Computed values

1. AgF6InRb in C2: hybrid DFT (HSE06) sizes of the largest moments within atomic spheres (Ag) 0.64 μB
2. CGaV2 MAX phase(20-21) slab: DFT (r2SCAN) surface energy 2.2 J/m2